DFT results

Formula & Symmetry & Theory & Slope of the HSE06 band gap with pressure [meV per GPa] & HSE06 gap's slope with the logarithm of the volume [eV] \\
\hline
Ag2SiO3 & P212121 & HSE06, on r2SCAN's cells & -1.0 & 0.12 \\